Simulation summary

crystal, space group, method, CIELAB lightness, a* value, b* value, CIELAB chroma
orthorhombic DyCoSi, Pnma, DFT-r2SCAN, 74, -3, 2, 3
Sc4PTeSe2, P2/m, DFT-r2SCAN, 57, 4, 0.00, 4
Tl4Br3F2, C2/m, r²SCAN+rVV10, 41, 11, 5, 12
tetragonal TmFe2Si2, I4/mmm, DFT-r2SCAN, 74, -1, 7, 7
tetragonal CaY2Ge2, P4/mbm, DFT-r2SCAN, 73, 3, 0.00, 3
orthorhombic Ti3Ga5, Cmcm, DFT-r2SCAN, 75, 0.00, 4, 4
tetragonal La2PdAl4Ge2, I4/mmm, DFT-r2SCAN, 72, 1, -6, 6
MgAg3, P63/mmc, DFT-r2SCAN, 96, 0.00, 2, 2
tetragonal Zr5Zn4In, P4/mmm, DFT-r2SCAN, 79, -1, 1, 2
monoclinic La3Pd7As4, C2/m, DFT-r2SCAN, 73, 2, -1, 2
orthorhombic Y4C2O, Imma, DFT-r2SCAN, 62, 2, 3, 4
tetragonal Ca2HfPt4Ga3, P-4m2, DFT-r2SCAN, 78, 2, 5, 6
Pt6CuAl, P4/mmm, DFT-r2SCAN, 85, -2, 5, 5
cubic Ni2Zn3Si, Fd-3m, DFT-r2SCAN, 81, -1, 2, 2
rhombohedral ScZrNi2Sn2, R3m, DFT-r2SCAN, 71, 4, -5, 7
cubic LiY3S4, Pm-3m, DFT-r2SCAN, 55, 30, 53, 61
monoclinic Au4Zn5Al, C2/m, DFT-r2SCAN, 90, 1, 2, 2
monoclinic Y3Pd7Ga4, C2/m, DFT-r2SCAN, 79, 1, 4, 4
MgAuZn11, C2/m, DFT-r2SCAN, 91, 0.00, -1, 1
hexagonal CaRh6Si3As, P-6m2, DFT-r2SCAN, 78, -2, 6, 7
rhombohedral Fe6CoNi, R-3m, DFT-r2SCAN, 81, -4, 3, 5
tetragonal Y2Rh5AgGe2, P4/mbm, DFT-r2SCAN, 80, 0.00, 10, 10
tetragonal Sc4Pd5Pt4, I4/m, DFT-r2SCAN, 77, 4, -2, 4
Sr3Mg4, I4/mmm, DFT-r2SCAN, 87, 2, -2, 2
L12 Mn3Sb, Pm-3m, DFT-r2SCAN, 73, 2, 0.00, 2
Mg3HfZr, P63mc, DFT-r2SCAN, 84, 0.00, 3, 3
tetragonal TbPd2Si2, I4/mmm, DFT-r2SCAN, 77, 2, 12, 12
rhombohedral Sc4IrAu2, R-3m, DFT-r2SCAN, 73, 5, 13, 14
tetragonal In4Sn5Bi, P4/mmm, DFT-r2SCAN, 94, -1, 0.00, 1
Hf2V3Mn, R-3m, DFT-r2SCAN, 83, 1, 5, 5
tetragonal Sr2Zn4In3Ge, P-4m2, DFT-r2SCAN, 80, 0.00, 4, 4
monoclinic TiSbS4, C2/m, r²SCAN+rVV10, 59, 2, 0.00, 2